SevenNet-0 (machine-learned potential) predicts that MgB4 [Pnma] has a unit-cell volume of 177.7 Å³ and a number of atoms in the cell of 20. rev-vdW-DF2 predicts that InScS$_2$ [R3m] has a unit-cell volume (hexagonal axes, 12 atoms) of 268.4 Å³. PET-MAD-S 1.6+D3(BJ) (machine-learned potential) predicts that Hg$_3$MgSeTe$_3$ [P1] has a unit-cell volume of 264.2 Å³, a number of formula units Z of 1 and a volume per atom of 33.02 Å³. DFT-PBEsol predicts that rhombohedral BiAl4AsSb2 [R3m] has a unit-cell volume (hexagonal axes, 24 atoms) of 676.6 Å³ and a volume per atom of 28.19 Å³. DFT (r2SCAN) predicts that FeCoGaSi [F-43m] has a unit-cell volume (16 atoms) of 176.2 Å³. DFT (r2SCAN) gives V$_3$Sr$_5$O$_{13}$ [P6$_3$/m] a unit-cell volume (Z = 2) of 652.3 Å³. DFT (r2SCAN) predicts that NbW8Cr [R3m] has a unit-cell volume (hexagonal axes, Z = 3) of 470.7 Å³. MACE-MPA-0 (machine-learned potential) gives AlPt$_2$Pd$_2$ [I4/mmm] a unit-cell volume (Z = 2) of 149.6 Å³. SevenNet-0 (machine-learned potential) predicts that MoZnN$_2$ [P6$_3$/mmc] has a unit-cell volume of 77.48 Å³ and a number of atoms in the cell of 8. r2SCAN+SOC gives GaPt$_2$Ca$_2$ [Immm] a unit-cell volume (10 atoms) of 210.6 Å³ and a volume per atom of 21.06 Å³. DFT (r2SCAN) gives Li4CeSc3Se8 [R-3m] a unit-cell volume (hexagonal axes, 48 atoms) of 1049 Å³. DFT (r2SCAN) gives ZnIr$_6$Co [C2/m] a unit-cell volume (Z = 2) of 220.0 Å³ and a volume per atom of 13.75 Å³.